{"compound": "LiTiCl4", "space_group": "P2/m", "method": "r²SCAN+U+rVV10", "net spin moment [μB/atom]": 0.0}